Simulation summary

1. orthorhombic Bi4Se3O4 in Amm2: DFT (PBEsol) cell volume V 426.7 Å³, number of formula units Z 2, volume per atom 19.40 Å³
2. half-Heusler ZrCoSb in F-43m: PET-OMat-S (machine-learned potential) cell volume V 226.4 Å³, number of formula units Z 4
3. C15 LaRu2: BEEF-vdW cell volume V 465.4 Å³, number of atoms in the cell 24
4. trigonal Li2La3I5 in P-3m1: r2SCAN+rVV10 cell volume V (10 atoms) 300.2 Å³
5. cubic MgZn3Se4 in P-43m: DFT (r2SCAN) cell volume V (8 atoms) 188.8 Å³
6. D019 Fe3Ga: GAM cell volume V 101.2 Å³, number of formula units Z 2
7. orthorhombic La6MgInC2 in Pmc21: r2SCAN+rVV10 cell volume V (Z = 2) 579.4 Å³
8. orthorhombic Y2Pt3Pd3 in Pmmm: SevenNet-l3i5 (machine-learned potential) cell volume V (Z = 1) 141.2 Å³
9. orthorhombic Tl3F5 in Pnma: r2SCAN0 cell volume V 559.4 Å³, number of formula units Z 4
10. orthorhombic TaNbIrPd in Pmmm: DFT (r2SCAN) cell volume V 63.60 Å³, number of atoms in the cell 4
11. YSn in P21/m: DFT (PBEsol) cell volume V (Z = 2) 106.3 Å³
12. orthorhombic CsSnI2Cl in Pnma: r2SCAN+rVV10 cell volume V 804.2 Å³, number of atoms in the cell 20
13. orthorhombic AgScInAl in Pmmm: DFT (r2SCAN) cell volume V (Z = 1) 77.41 Å³
14. monoclinic CdAsP in C2: DFT (PBEsol) cell volume V 246.6 Å³, number of formula units Z 4
15. orthorhombic Ag2CoSe2 in Ibam: DFT (r2SCAN) cell volume V (20 atoms) 396.6 Å³
16. monoclinic AlNbBi2Cl2 in P2/m: rev-vdW-DF2 cell volume V 156.5 Å³, number of formula units Z 1